Simulation summary

r²SCAN+rVV10 run on CsCdScTe3 (Cmcm) finished: net moment per formula unit = 0.00 μB
MS2 run on Cu2Al2HfSnO8 (Imm2) (remark: another spin order may be lower) finished: net moment per formula unit = 0.56 μB
r²SCAN+rVV10 run on Rb9Sc8O16 (Pmm2) finished: net moment per formula unit = 0.00 μB
r²SCAN+U run on Ni9O10 (P-1) finished: net moment per formula unit = 0.00 μB
PBE run on ScHfFe4 (F-43m) finished: net moment per formula unit = 6.08 μB
r²SCAN+rVV10 run on Ac4PbBi3 (R-3m) finished: net moment per formula unit = 0.00 μB
r2SCAN run on Bi4O7 (P-1) finished: net moment per formula unit = 0.00 μB
HSE06 run on MnZnP2O7 (C2) (remark: another spin order may be lower) finished: net moment per formula unit = 5.00 μB
PBEsol run on FeCoMnNi (Pmmm) (remark: another spin order may be lower) finished: net moment per formula unit = 4.15 μB
r2SCAN run on ScW (P4/nmm) (remark: the magnetic order is undecided) finished: net moment per formula unit = 0.55 μB
r²SCAN+U run on MgTiO2 (C2) finished: net moment per formula unit = 0.00 μB
r²SCAN+rVV10 run on Tl4GeI6 (P4/mnc) finished: net moment per formula unit = 0.00 μB